DFT results

PET-MAD-S 1.6 (machine-learned potential) predicts that MgCa$_3$F$_8$ [Pm$\bar{3}$m, No. 221] has a conventional cell volume (Z = 1) of 150.8 Å³.
SOGGA gives ordered HgS$_{0.2}$Se$_{0.2}$Te$_{0.6}$ [R3m, No. 160] a unit cell volume (hexagonal axes, 30 atoms) of 934.8 Å³ and a volume per atom of 31.16 Å³.
DFT-r2SCAN gives In$_2$MgSrO$_5$ [Pnnm, No. 58] a volume of the unit cell (36 atoms) of 469.1 Å³.
SevenNet-0 (machine-learned potential) gives SbNbO$_4$ [Cmmm, No. 65] a unit cell volume of 166.7 Å³ and a number of formula units Z of 2.
DFT-PBEsol gives Ge9C [I-4] a unit cell volume (20 atoms) of 404.2 Å³.
DFT-r2SCAN gives rock-salt BaO [Fm$\bar{3}$m, No. 225] a cell volume (Z = 4) of 170.4 Å³.
B3PW91 gives SnMgPAs [Cc, No. 9] a volume of the conventional unit cell (Z = 4) of 422.1 Å³.
DFT-PBEsol predicts that Al$_3$In$_3$SiS$_8$ [P222, No. 16] has a conventional cell volume (15 atoms) of 345.6 Å³ and a volume per atom of 23.04 Å³.
vdW-DF3-opt2 gives AuRbH$_2$I$_4$ [I222, No. 23] a conventional cell volume (16 atoms) of 521.0 Å³.
PET-MAD-S 1.6 (machine-learned potential) gives TiS$_2$ [Pbcn, No. 60] a cell volume (Z = 4) of 227.3 Å³ and a volume per atom of 18.94 Å³.
DFT-r2SCAN predicts that IrLi [P6$_3$/mmc, No. 194] has a unit cell volume of 106.1 Å³ and a number of formula units Z of 4.
r²SCAN+U gives TcCrNaO$_4$ [P1, No. 1] a unit cell volume (Z = 2) of 170.9 Å³.
DFT-HSE06 predicts that La4MgMo2O12 [R-3] has a unit cell volume (hexagonal axes, 57 atoms) of 711.9 Å³.
DFT-r2SCAN gives NiRuMo$_2$Si$_2$ [Ima2, No. 46] a volume of the conventional unit cell (48 atoms) of 730.2 Å³ and a volume per atom of 15.21 Å³.
MS1 predicts that PdFeHf$_2$P$_2$ [P$\bar{4}$m2, No. 115] has a cell volume V of 97.64 Å³, a number of formula units Z of 1 and a volume per atom of 16.27 Å³.
r²SCAN+rVV10 predicts that defect chalcopyrite Al$_2$CdTe$_4$ [I$\bar{4}$, No. 82] has a unit-cell volume of 453.5 Å³ and a number of atoms in the cell of 14.
DFT-PBE predicts that ordered In$_{0.25}$Ga$_{0.75}$Sb [P$\bar{4}$3m, No. 215] has a unit cell volume (8 atoms) of 253.0 Å³ and a volume per atom of 31.62 Å³.
DFT-HSE06 predicts that InNi$_2$PdSb [P3m1, No. 156] has a unit cell volume (Z = 1) of 81.41 Å³.
SCAN gives KInTe$_2$O$_6$ [Pnma, No. 62] a unit cell volume of 642.4 Å³ and a number of atoms in the cell of 40.
DFT-r2SCAN predicts that AuCu3Sn4 [C2] has a volume of the unit cell (32 atoms) of 630.7 Å³.
r²SCAN+rVV10 gives HgAlSiSb3 [Pm] a unit-cell volume of 1991 Å³ and a number of atoms in the cell of 72.
r²SCAN+rVV10 predicts that Nb$_2$CuSe$_6$ [C2/m, No. 12] has a conventional cell volume of 398.3 Å³ and a number of atoms in the cell of 18.
MEAM (force field) predicts that CuCo [Imma, No. 74] has a conventional cell volume (Z = 8) of 186.2 Å³.
DFT-PBEsol gives monoclinic Cu$_2$SiS$_3$ [Cc, No. 9] a volume of the unit cell of 409.2 Å³ and a number of atoms in the cell of 24.